First-principles data

r²SCAN+rVV10 run on Cmcm TiSi2 (021)/R-3m TlErS2 (0001) interface finished: shortest interatomic distance across the interface = 2.87 Å, interfacial dipole = 1.15 eV
r²SCAN+rVV10 run on Pm-3m RuAl (100)/P4/nmm LaCuOS (001) interface finished: shortest interatomic distance across the interface = 2.35 Å, interfacial dipole = 0.10 eV
r²SCAN+rVV10 run on P2_1/c Co2Al9 (101)/P2_1/c NdCuS2 (001) interface finished: shortest interatomic distance across the interface = 2.21 Å
r²SCAN+rVV10 run on R-3m PtCoO2 (0001)/R-3c Ga2O3 (0001) interface finished: shortest interatomic distance across the interface = 2.21 Å, interfacial dipole = 1.58 eV
r²SCAN+rVV10 run on Fd-3m SrPd2 (110)/Pnma MoO3 (100) interface finished: shortest interatomic distance across the interface = 2.30 Å, interfacial dipole = -3.73 eV
r²SCAN+rVV10 run on Fm-3m Ag (100)/P2_12_12_1 BaGeO3 (001) interface finished: shortest interatomic distance across the interface = 2.36 Å, interfacial dipole = 1.52 eV
r²SCAN+rVV10 run on P6_422 TaSi2 (10-10)/I4_1/a CaMoO4 (112) interface finished: shortest interatomic distance across the interface = 1.68 Å, interfacial dipole = -0.13 eV
r²SCAN+rVV10 run on Pm-3m ScAl3 (100)/I4/mmm Ba2ZrO4 (001) interface finished: shortest interatomic distance across the interface = 2.18 Å, interfacial dipole = 3.54 eV
r²SCAN+rVV10 run on I4/mcm W5Si3 (101)/Pna2_1 CdP2 (010) interface, fit 2 finished: shortest interatomic distance across the interface = 2.35 Å, interfacial dipole = 0.872 eV
r²SCAN+rVV10 run on P4/mmm CoPt (001)/Fm-3m Cs2SnCl6 (100) interface finished: shortest interatomic distance across the interface = 3.34 Å, interfacial dipole = 0.82 eV
r²SCAN+rVV10 run on Cmcm ScGe2 (010)/I4_1md NbP (001) interface finished: shortest interatomic distance across the interface = 2.63 Å
r²SCAN+rVV10 run on Pn-3m Cu2O (110)/Pnma Sr3SiO (100) interface finished: shortest interatomic distance across the interface = 2.05 Å
r²SCAN+rVV10 run on Ia-3 In2O3 (100)/P3_121 GeO2 (10-11) interface finished: shortest interatomic distance across the interface = 1.70 Å
r²SCAN+rVV10 run on P-62m TaN (11-20)/Amm2 BaTiO3 (100) interface finished: shortest interatomic distance across the interface = 1.88 Å
r²SCAN+rVV10 run on C2/m NbAs2 (001)/F-43m InP (110) interface finished: shortest interatomic distance across the interface = 2.47 Å, interfacial dipole = -0.869 eV
r²SCAN+rVV10 run on Pm-3m TiRu (100)/Fm-3m SnTe (100) interface, fit 3 finished: shortest interatomic distance across the interface = 2.76 Å, interfacial dipole = -0.518 eV
r²SCAN+rVV10 run on I41md NbAs(001) on I4/mcm Ir3Si(001) finished: shortest interatomic distance across the interface = 2.59 Å, ΔΦ (NbAs relative to Ir3Si) = -0.95 eV
r²SCAN+rVV10 run on Pm-3n Mo3Ge (110)/Pna2_1 BeSiN2 (010) interface finished: shortest interatomic distance across the interface = 1.98 Å, interfacial dipole = -0.616 eV
r²SCAN+rVV10 run on P-3m1 Ta2C(0001) on Fd-3m LaNi2(111) finished: shortest interatomic distance across the interface = 2.70 Å, ΔΦ (Ta2C relative to LaNi2) = 1.71 eV
r²SCAN+rVV10 run on Cmcm BaPd(010) on Pcca BiGaO3(100) finished: shortest interatomic distance across the interface = 2.49 Å, interfacial dipole = -1.57 eV
r²SCAN+rVV10 run on Fm-3m TiN (100)/R-3m TlBiS2 (10-14) interface finished: shortest interatomic distance across the interface = 2.49 Å, interfacial dipole = -0.919 eV
r²SCAN+rVV10 run on P4/mbm Hf3Si2(111) on R-3m RbTbS2(10-11) finished: shortest interatomic distance across the interface = 2.61 Å, interfacial dipole = 1.99 eV
r²SCAN+rVV10 run on Fm-3m ErAs(100) on F-43m AgI(100) finished: shortest interatomic distance across the interface = 2.53 Å, interfacial dipole = -0.538 eV
r²SCAN+rVV10 run on Pnma SrCaSn (001)/P4_2/mnm GeO2 (101) interface finished: shortest interatomic distance across the interface = 2.17 Å
r²SCAN+rVV10 run on Fd-3m LuIr2 (111)/P6_3/mmc MoS2 (0001) interface finished: shortest interatomic distance across the interface = 2.21 Å, interfacial dipole = -0.792 eV
r²SCAN+rVV10 run on Fm-3m KF (100)/P-43m Cu3NbS4 (110) interface, fit 2 finished: shortest interatomic distance across the interface = 1.93 Å
r²SCAN+rVV10 run on P4/nmm LaSF (001)/Fd-3m MgAl2O4 (100) interface finished: shortest interatomic distance across the interface = 2.24 Å
r²SCAN+rVV10 run on Fm-3m Au(100) on Fd-3m ZnGa2O4(100) finished: shortest interatomic distance across the interface = 2.23 Å, interfacial dipole = -0.640 eV
r²SCAN+rVV10 run on Fm-3m NbN(100) on I4/mmm K2MgH4(001) finished: shortest interatomic distance across the interface = 2.01 Å, interfacial dipole = 2.31 eV
r²SCAN+rVV10 run on P6_3/mmc Zr (0001)/Fm-3m BaO (100) interface finished: shortest interatomic distance across the interface = 2.03 Å, interfacial dipole = 3.46 eV
r²SCAN+rVV10 run on P6_3/mcm Ta5N6 (0001)/Pnma ScAlO3 (110) interface finished: shortest interatomic distance across the interface = 1.97 Å, interfacial dipole = 0.231 eV
r²SCAN+rVV10 run on Fm-3m HfN (100)/I4/mmm Sr4As2O (001) interface finished: shortest interatomic distance across the interface = 2.70 Å, interfacial dipole = 0.30 eV